Calculated properties

When conduction electrons in monoclinic Ag2HgGeSeS3 (Cm, #8) is calculated with HSE06 + SOC, the thermopower at 300 K for a doping level of 1e+18 cm⁻³ is -246 μV K⁻¹, the thermopower at 300 K for a doping level of 1e+19 cm⁻³ is -89 μV K⁻¹ and the thermopower at 300 K for a doping level of 1e+20 cm⁻³ is -26 μV K⁻¹. When holes in BaReH9 (P63/mmc) is calculated with r²SCAN + SOC, the thermopower at 300 K for a doping level of 1e+18 cm⁻³ is 457 μV K⁻¹, the thermopower at 300 K for a doping level of 1e+19 cm⁻³ is 263 μV K⁻¹, the thermopower at 300 K for a doping level of 1e+20 cm⁻³ is 107 μV K⁻¹ and the thermopower at 300 K for a doping level of 1e+21 cm⁻³ is 57 μV K⁻¹. We ran r²SCAN + SOC on valence-band holes in tetragonal Pt2SeS (P-4m2, #115) (remark: The undoped crystal's own electrons and holes change the coefficient by 10 μV/K or more up to 10¹⁹ per cm³ at 600 K and up to 10²⁰ at 900 K, and the second set's often at heavier doping and lower temperature too. Those values hang on the gap, and on giving electrons and holes the same relaxation time. r2SCAN usually makes a gap too narrow. HSE06 gives these bands a gap of 1.38 eV) and found that its thermopower at 300 K for a doping level of 1e+18 cm⁻³ is 530 μV K⁻¹, its thermopower at 300 K for a doping level of 1e+19 cm⁻³ is 338 μV K⁻¹, its thermopower at 300 K for a doping level of 1e+20 cm⁻³ is 195 μV K⁻¹ and its thermopower at 300 K for a doping level of 1e+21 cm⁻³ is 103 μV K⁻¹. We ran r²SCAN + SOC on conduction electrons in rhombohedral BiMg2InO6 (R3, #146) and found that its thermopower at 300 K for a doping level of 1e+18 cm⁻³ is -360 μV K⁻¹, its thermopower at 300 K for a doping level of 1e+19 cm⁻³ is -175 μV K⁻¹ and its thermopower at 300 K for a doping level of 1e+20 cm⁻³ is -52 μV K⁻¹. We ran HSE06 + SOC on valence-band holes in orthorhombic silver copper sulfide (Cmcm, #63) and found that its thermopower at 300 K for a doping level of 1e+18 cm⁻³ is 448 μV K⁻¹, its thermopower at 300 K for a doping level of 1e+19 cm⁻³ is 254 μV K⁻¹, its thermopower at 300 K for a doping level of 1e+20 cm⁻³ is 94 μV K⁻¹ and its thermopower at 300 K for a doping level of 1e+21 cm⁻³ is 49 μV K⁻¹. We ran r²SCAN + SOC on valence-band holes in trigonal RbSc(SO4)2 (P-3m1, #164) and found that its thermopower at 300 K for a doping level of 1e+18 cm⁻³ is 789 μV K⁻¹, its thermopower at 300 K for a doping level of 1e+19 cm⁻³ is 590 μV K⁻¹, its thermopower at 300 K for a doping level of 1e+20 cm⁻³ is 392 μV K⁻¹ and its thermopower at 300 K for a doping level of 1e+21 cm⁻³ is 194 μV K⁻¹. We ran HSE06 + SOC on valence-band holes in monoclinic Sr5Ca3Si4 (Pm, #6) and found that its thermopower at 300 K for a doping level of 1e+18 cm⁻³ is 512 μV K⁻¹, its thermopower at 300 K for a doping level of 1e+19 cm⁻³ is 317 μV K⁻¹, its thermopower at 300 K for a doping level of 1e+20 cm⁻³ is 147 μV K⁻¹ and its thermopower at 300 K for a doping level of 1e+21 cm⁻³ is 49 μV K⁻¹. When holes in Li4P2S6 (P-3m1) is calculated with r²SCAN + SOC, the thermopower at 300 K for a doping level of 1e+18 cm⁻³ is 532 μV K⁻¹, the thermopower at 300 K for a doping level of 1e+19 cm⁻³ is 336 μV K⁻¹, the thermopower at 300 K for a doping level of 1e+20 cm⁻³ is 155 μV K⁻¹ and the thermopower at 300 K for a doping level of 1e+21 cm⁻³ is 43 μV K⁻¹. We ran HSE06 + SOC on valence-band holes in monoclinic Sc2GeTe4 (C2/m, #12) and found that its thermopower at 300 K for a doping level of 1e+18 cm⁻³ is 445 μV K⁻¹, its thermopower at 300 K for a doping level of 1e+19 cm⁻³ is 255 μV K⁻¹, its thermopower at 300 K for a doping level of 1e+20 cm⁻³ is 106 μV K⁻¹ and its thermopower at 300 K for a doping level of 1e+21 cm⁻³ is 40 μV K⁻¹. We ran HSE06 + SOC on conduction electrons in monoclinic GST (Cm, #8) and found that its thermopower at 300 K for a doping level of 1e+18 cm⁻³ is -25 μV K⁻¹, its thermopower at 300 K for a doping level of 1e+19 cm⁻³ is -37 μV K⁻¹, its thermopower at 300 K for a doping level of 1e+20 cm⁻³ is -60 μV K⁻¹ and its thermopower at 300 K for a doping level of 1e+21 cm⁻³ is -14 μV K⁻¹. When valence-band holes in monoclinic Mg2Ge3O8 (C2/m, #12) is calculated with HSE06 + SOC, the thermopower at 300 K for a doping level of 1e+18 cm⁻³ is 781 μV K⁻¹, the thermopower at 300 K for a doping level of 1e+19 cm⁻³ is 583 μV K⁻¹, the thermopower at 300 K for a doping level of 1e+20 cm⁻³ is 385 μV K⁻¹ and the thermopower at 300 K for a doping level of 1e+21 cm⁻³ is 194 μV K⁻¹. We ran HSE06 + SOC on holes in Y3Au3Sb4 (I-43d) and found that its thermopower at 300 K for a doping level of 1e+18 cm⁻³ is 609 μV K⁻¹, its thermopower at 300 K for a doping level of 1e+19 cm⁻³ is 412 μV K⁻¹, its thermopower at 300 K for a doping level of 1e+20 cm⁻³ is 224 μV K⁻¹ and its thermopower at 300 K for a doping level of 1e+21 cm⁻³ is 82 μV K⁻¹.